Calculated properties

Crystal	Symmetry	Functional	Worst-axis ρ_0λ [×10⁻¹⁶ Ω m²]
La2Pd3CuGe4	P-4m2	r²SCAN	23.9